(SCl<sub>3</sub>)(AsF<sub>6</sub>) [P2<sub>1</sub>2<sub>1</sub>2<sub>1</sub>]; r2SCAN+rVV10; volume of the unit cell (Z = 4): 771.3 Å³; volume per atom: 17.53 Å³
KCdIrH6 [F-43m]; BLYP+D3(BJ)+SOC; unit-cell volume: 374.9 Å³; number of formula units Z: 4
Sr2Ag6In [P-3m1]; PBEsol; cell volume: 200.8 Å³; number of atoms in the cell: 9
VS [Pmmn]; r2SCAN+rVV10; cell volume V (Z = 2): 62.72 Å³
InAl<sub>2</sub> [R-3m]; r2SCAN+SOC; conventional cell volume (hexagonal axes): 207.8 Å³; number of formula units Z: 3
Cu<sub>2</sub>SeS [P-4m2]; r2SCAN; cell volume V: 74.44 Å³; number of formula units Z: 1
Mg<sub>2</sub>GeSe<sub>4</sub> [Fd-3m]; CAM-B3LYP; volume of the conventional unit cell: 1279 Å³; number of atoms in the cell: 56
Sr2PuRuO6 [P21/c]; r2SCAN; volume of the conventional unit cell: 277.0 Å³; number of atoms in the cell: 20; volume per atom: 13.85 Å³
Rb2Cd3InAs4 [Cm]; r2SCAN+rVV10; unit cell volume: 571.2 Å³; number of formula units Z: 2
Li<sub>2</sub>ZnSiS<sub>4</sub> [Pmn2<sub>1</sub>]; r2SCAN; unit cell volume (16 atoms): 308.6 Å³
Ga<sub>5</sub>AsSb<sub>4</sub> [I-4]; PET-MAD-S 1.6 (machine-learned potential); unit cell volume (20 atoms): 551.7 Å³
C<sub>16</sub>H<sub>13</sub>BrN<sub>2</sub>O<sub>3</sub> [Cc]; r2SCAN+rVV10; unit cell volume (Z = 4): 1396 Å³; volume per atom: 9.970 Å³
Al<sub>2</sub>PAs [I-42d]; HSE06; cell volume: 345.8 Å³; number of atoms in the cell: 16
Bi2SnO4 [P1]; r2SCAN+rVV10; unit-cell volume (Z = 11): 1322 Å³
V<sub>2</sub>Re [P-3m1]; TM; unit cell volume: 40.77 Å³; number of atoms in the cell: 3
CaPbZrTiO<sub>6</sub> [Pmm2]; MACE-MPA-0 (machine-learned potential) (remark: doubtful: it relaxed to a cell whose proportions differ from the given one's by over 8%); volume of the conventional unit cell: 146.1 Å³; number of atoms in the cell: 10